First-principles data

Crystal & Space group & Theory & Remark & Result \\
\hline
Ca$_{2}$Rh$_{4}$AgSb$_{3}$ & P$\bar{4}$m2, #115 & r2SCAN & - & unit cell volume (Z = 1) 206.1 Å³ \\
AgCuAuBr4 & I-4 & MACE-MPA-0 (machine-learned potential) & doubtful: it relaxed to a cell whose proportions differ from the given one's by over 8% & unit cell volume (14 atoms) 441.8 Å³ \\